Simulation summary

Ag1 Mg2 Sn1 in P2_1/m, No. 11
functional: r²SCAN
E above hull: 75 meV atom⁻¹
energy of cohesion: 2.52 eV/atom
electronic density of states at the Fermi level N(EF): 0.26 per eV per atom
unrenormalised electronic heat capacity coefficient: 2.48 mJ/(mol K²)
density: 5.37 g/cm3
ΔHf (incl. SOC): -0.135 eV/atom

Ge1 La1 N1 Ru2 in Cmcm, No. 63
functional: r²SCAN
E above hull: 16 meV atom⁻¹
energy of cohesion: 5.75 eV/atom
electronic density of states at the Fermi level N(EF): 0.46 per eV per atom
unrenormalised electronic heat capacity coefficient: 5.40 mJ/(mol K²)
density: 8.72 g/cm3

Cr1 Nb5 Ta2 in Pbam, No. 55
functional: r²SCAN
E above hull: 65 meV atom⁻¹
energy of cohesion: 6.38 eV/atom
electronic density of states at the Fermi level N(EF): 0.96 per eV per atom
unrenormalised electronic heat capacity coefficient: 18.00 mJ/(mol K²)
density: 10.38 g/cm3
ΔHf (incl. SOC): 0.059 eV/atom

Ni1 Ru1 Se4 in P2_1/c, No. 14
functional: r²SCAN
CV at 50 K: 30.0 J/(mol K)
CV at 100 K: 87.0 J/(mol K)
CV at 200 K: 129.0 J/(mol K)
CV at 298 K: 139.8 J/(mol K)
CV at 600 K: 147.0 J/(mol K)
CV at 1000 K: 148.8 J/(mol K)

a-(SnO2)0.742(In2O3)0.17(Ga2O3)0.088
functional: r2SCAN+rVV10
remark: a learned potential made the glass
vibrational entropy (300 K): 2.43 k_B per atom
zero-point vibrational energy (ZPVE): 67.2 meV atom⁻¹

Mg2 Nb1 Pd3 in P4/mmm, No. 123
functional: PBEsol+DMFT
Sommerfeld coefficient γ: 5.538 mJ/(mol K²)

Au1 In1 Sc1 Zn1 in F-43m, No. 216
functional: r²SCAN
E above hull: 75 meV atom⁻¹
energy of cohesion: 3.33 eV/atom
electronic density of states at the Fermi level N(EF): 0.28 per eV per atom
unrenormalised electronic heat capacity coefficient: 2.64 mJ/(mol K²)
density: 9.47 g/cm3
ΔHf (incl. SOC): -0.514 eV/atom

L11 PtCu in R-3m, No. 166
functional: r²SCAN
E above hull: 0.0 meV atom⁻¹
energy of cohesion: 4.97 eV/atom
electronic density of states at the Fermi level N(EF): 0.38 per eV per atom
unrenormalised electronic heat capacity coefficient: 1.78 mJ/(mol K²)
density: 15.77 g/cm3
ΔHf (incl. SOC): -0.176 eV/atom
measured: PtCu (Fm-3m): Sommerfeld coefficient = 1.65 mJ/(mol K²) (disordered); PtCu (hongshiite, R-3m): density = 15.63 g/cm³

Ca2 Ge1 P1 Pt6 in Pmmn, No. 59
functional: r²SCAN
E above hull: 60 meV atom⁻¹
energy of cohesion: 5.39 eV/atom
electronic density of states at the Fermi level N(EF): 0.45 per eV per atom
unrenormalised electronic heat capacity coefficient: 10.5 mJ/(mol K²)
density: 11.82 g/cm3
ΔHf (incl. SOC): -0.801 eV/atom

C2 Cr3 Ga2 Mo1 in P3m1, No. 156
functional: r²SCAN
E above hull: 1 meV atom⁻¹
energy of cohesion: 4.75 eV/atom
electronic density of states at the Fermi level N(EF): 0.24 per eV per atom
unrenormalised electronic heat capacity coefficient: 4.48 mJ/(mol K²)
density: 7.02 g/cm3

Mo7 V1 in P4/mmm, No. 123
functional: r²SCAN
E above hull: 1 meV atom⁻¹
energy of cohesion: 5.57 eV/atom
electronic density of states at the Fermi level N(EF): 0.48 per eV per atom
unrenormalised electronic heat capacity coefficient: 8.96 mJ/(mol K²)
density: 9.78 g/cm3

scheelite-type YVO4 in I41/a
functional: GGA-PBEsol
minimum optical phonon frequency ω_min at the Γ point (imaginary modes negative): 148.6 cm^-1
αV/3 (300 K): 6.524 10⁻⁶/K
Grüneisen coefficient at a temperature of 300 K: 1.129
isobaric heat capacity at 300 K: 112.26 J/(mol K)
S(298.15 K): 109.32 J/(mol K)
measured: YVO4 (I41/amd): linear thermal expansion coefficient = 7.3 10⁻⁶/K; YVO4 (zircon, I41/amd): heat capacity = 115 J/(mol K) (298 K)